Compound & Symmetry & Theory & Deformation potential Ξ of the conduction band [eV] \\
\hline
CdHg2S3 & Cc & strained cells' levels (r²SCAN, without spin-orbit coupling) & 4.4 \\
LaCN2F & Cmcm & strained cells' levels (r²SCAN, without spin-orbit coupling) & 1.6 \\
Cu2CdSiTe2S2 & C2 & strained cells' levels (r²SCAN, without spin-orbit coupling) & 6.0 \\